Formula & Space group & Case & Functional & Remark & Result \\
\hline
KNbSi2O7 & P4bm & - & r²SCAN shifted to the HSE06 gap & - & threshold energy for direct absorption of 1 per micrometer 5.55 eV; computed E$_{onset}$ − E$_g$ 0.28 eV; threshold energy for direct absorption of 10 per micrometer 5.70 eV; linear absorption coefficient (direct transitions, 589 nm) 0.00 per μm; theoretical maximum power conversion efficiency of a 0.5 μm thick solar cell from direct absorption 0.0 % \\
UPdGa & P$\bar{6}$2m & - & r²SCAN & - & orbital-resolved DOS at E$_F$ for U 6d (eV⁻¹ per U atom) 0.45; orbital-resolved DOS at E$_F$ for U 5f (eV⁻¹ per U atom) 1.90; orbital-resolved DOS at E$_F$ for Pd 4d (eV⁻¹ per Pd atom) 0.17; orbital-resolved DOS at E$_F$ for Ga 4s (eV⁻¹ per Ga atom) 0.024; orbital-resolved DOS at E$_F$ for Ga 4p (eV⁻¹ per Ga atom) 0.32 \\
Ti3MoZn2 & Cmmm & - & r²SCAN & - & K$_0$ 135 GPa \\
K$_2$Be(C$_2$O$_4$)$_2$ & Pnma & T/K = 300 & r²SCAN & - & 100 × F$_{cubic}$/F$_{harmonic}$ at classical thermal displacements 14 \\
Mn$_2$CoNi & Fm$\bar{3}$m & - & r²SCAN & - & shear modulus 109 GPa; Young's modulus 274 GPa \\
Tl$_3$Br$_7$Cl & Cm & - & r²SCAN+rVV10 & - & net magnetic moment μ 0.0 μB per atom \\
amorphous Ge38Ga27Se35 & - & - & r²SCAN with HSE06's shift & a learned potential made the glass; this method failed a lab check: Tauc gap, between like materials & computed optical band gap E$_g$ from the Tauc plot 1.028 eV \\
Mg$_2$P$_2$Se$_6$ & C2/m & - & r²SCAN+rVV10 & - & average electron effective mass 0.61 m₀ \\
CsYZnS$_3$ & Cmcm & - & HSE06 & - & computed electronic band gap 3.6 eV \\
YAgGe & P-62m & - & r²SCAN & - & reflectance at 450 nm 49 %; reflectance at 550 nm 47 %; reflectance at 633 nm 47 %; reflectance at 650 nm 48 % \\
Li$_2$CaOSe & P4/mmm & - & LDA & - & lowest optical phonon frequency at Γ (imaginary shown as negative) 55.87 cm⁻¹ \\
Zn$_2$P$_2$S$_6$ & C2/m & - & ensemble Monte Carlo (on r²SCAN's valleys corrected by HSE06) & - & mean electron velocity over the first 50 nm of travel (E = 100 kV/cm) 1.08 10⁷ cm/s; electron drift velocity at 100 kV/cm 1.05 10⁷ cm/s \\
Mo$_2$SnPbO$_8$ & P2$_1$ & - & r²SCAN & - & V/N 16 A^3/atom \\
HfTiPd4Al2 & P-6m2 & - & BEEF-vdW & - & density of electronic states g(E) within roughly 0.2 eV on either side of the Fermi level 0.725 states/eV per atom \\
Nb on 3C-SiC(001) & - & - & r²SCAN & - & interface energy E$_{int}$ 1.33 J/m² \\
Zr$_2$Ni$_2$IrPtAl$_2$ & P$\bar{4}$m2 & - & r²SCAN & - & n(Zr 4d) per atom summed over filled states 3.1; occupied Zr 4d band centre relative to E$_F$ -3.32 eV; n(Ni 3d) per atom summed over filled states 8.8; occupied Ni 3d band centre relative to E$_F$ -2.20 eV; n(Ir 5d) per atom summed over filled states 8.0; occupied Ir 5d band centre relative to E$_F$ -3.50 eV \\